Simulation summary

## La4ZrN5 (I4/m)
GGA-PBEsol results
cell volume: 330.2 Å³
number of formula units Z: 2
volume per atom: 16.51 Å³

## SrCaMg4BiSb3 (P3m1)
r²SCAN results
conventional cell volume (Z = 1): 298.2 Å³
volume per atom: 29.82 Å³